La2Cu4Ga3Sn in #115
functional: r2SCAN meta-GGA
optical absorption per unit volume of a small spherical particle in water between 400 and 700 nm: 21 μm²/μm³
optical absorption per unit volume of a small spherical particle in water between 700 and 1350 nm: 6.3 μm²/μm³

Mg4HfPd5 in #123
functional: r2SCAN meta-GGA
optical absorption per unit volume of a small spherical particle in water between 400 and 700 nm: 33 μm²/μm³
optical absorption per unit volume of a small spherical particle in water between 700 and 1350 nm: 3.9 μm²/μm³